Calculated properties

BaAgCuSeS (C2/m)
functional: MACE-MPA-0 (machine-learned potential)
volume of the unit cell (Z = 4): 489.2 Å³

monoclinic BaAs2S4 (P2_1/c)
functional: HSEsol
cell volume V (Z = 8): 1341 Å³

half-Heusler ScPtSb
functional: HSE06+D3
unit cell volume (12 atoms): 242.9 Å³

rhombohedral InGaPAs (R3m)
functional: MACE-MPA-0 (machine-learned potential)
cell volume V (hexagonal axes): 302.7 Å³
number of formula units Z: 3
volume per atom: 25.22 Å³

rhombohedral Er2PdAl3 (R-3m)
functional: DFT (r2SCAN)
conventional cell volume (hexagonal axes): 342.0 Å³
number of atoms in the cell: 18

orthorhombic MgP2 (Pna2_1)
functional: DFT (r2SCAN)
volume of the unit cell: 277.3 Å³
number of atoms in the cell: 12

orthorhombic TiNbN2 (Pmm2)
functional: MACE-MPA-0 (machine-learned potential)
volume of the conventional unit cell: 41.48 Å³
number of atoms in the cell: 4
volume per atom: 10.37 Å³

monoclinic BeP2O4F4 (C2/c)
functional: DFT (r2SCAN)
unit cell volume: 581.2 Å³
number of formula units Z: 4
volume per atom: 13.21 Å³

tetragonal ZrTaN (P4/nmm)
functional: DFT (r2SCAN)
cell volume V (Z = 2): 86.76 Å³
volume per atom: 14.46 Å³

CoFe2O4 (Fd-3m)
functional: DFT-PBE
unit cell volume (Z = 8): 538.8 Å³

monoclinic ordered Ta0.4Nb0.6N (C2/m)
functional: SevenNet-l3i5 (machine-learned potential)
unit cell volume: 220.3 Å³
number of atoms in the cell: 20

ZrTe2 (P-3m1)
functional: PBE+D3(BJ)
unit cell volume (3 atoms): 85.14 Å³

monoclinic RuNi3Si4 (Pm)
functional: SevenNet-l3i5 (machine-learned potential)
unit cell volume (Z = 1): 101.3 Å³
volume per atom: 12.67 Å³

tetragonal Ba2AuInO4 (P4/mmm)
functional: DFT (r2SCAN)
conventional cell volume: 147.6 Å³
number of atoms in the cell: 8

CmB2C2 (P4/mbm)
functional: DFT (r2SCAN)
cell volume (10 atoms): 107.4 Å³

hexagonal La3MoO6(BO3) (P6_3)
functional: r2SCAN+rVV10
conventional cell volume (28 atoms): 364.3 Å³